Q: What does HSE give for Li3Mn2PuS6 (C2/m)?
A: The calculated energy gap for one spin direction is 3.40 eV.

Q: What does HSE give for the barium manganese indium selenide Ba2MnInSe5 (Cmc2_1, #36)?
A: The calculated energy gap for one spin direction is 2.01 eV.